Q: What does HSE06 hybrid DFT give for CrPt5 (P-62m) (remark: not the ground state)?
A: The volume of the conventional unit cell is 90.73 Å³ and the number of formula units Z is 1.

Q: What does r2SCAN meta-GGA give for BaAg2F4 (I41/a)?
A: The volume of the unit cell is 492.2 Å³ and the number of atoms in the cell is 28.

Q: What does r2SCAN meta-GGA give for Be4Hg3S6Se (R3m)?
A: The unit cell volume (hexagonal axes) is 813.2 Å³ and the number of atoms in the cell is 42.

Task: estimate the r2SCAN+rVV10 result for Zn3CdAs4P4 (P1).
Answer: unit cell volume 246.5 Å³, number of formula units Z 1 and volume per atom 20.54 Å³

Task: estimate the GGA-PBEsol result for CsRbHg3Sn2S8 (P1).
Answer: conventional cell volume (15 atoms) 427.7 Å³

Task: estimate the PET-OMAD-S (machine-learned potential) result for TiHfCN (R3m).
Answer: unit-cell volume (hexagonal axes, 12 atoms) 128.8 Å³

Task: estimate the r2SCAN+rVV10 result for Rb2Au2ZrTe4 (rubidium gold zirconium telluride) (C222).
Answer: unit cell volume 597.2 Å³, number of atoms in the cell 18 and volume per atom 33.18 Å³

Q: What does mBEEF give for Pt2MgGa (P4/mmm)?
A: The unit-cell volume is 59.04 Å³ and the number of formula units Z is 1.

Task: estimate the r2SCAN meta-GGA result for Mg3Ni2In2 intermetallic (R-3m).
Answer: conventional cell volume (hexagonal axes, Z = 3) 369.6 Å³

Task: estimate the r2SCAN+U result for CsCuRu2O8 (cesium copper ruthenium oxide) (R-3).
Answer: cell volume (hexagonal axes) 610.2 Å³ and number of formula units Z 3

Task: estimate the r2SCAN meta-GGA result for LiMg2Mn2Te5 (lithium magnesium manganese telluride) (C2).
Answer: unit cell volume 641.8 Å³ and number of formula units Z 2

Task: estimate the TM result for ZnCN2 (R-3m).
Answer: cell volume (hexagonal axes) 126.9 Å³ and number of atoms in the cell 12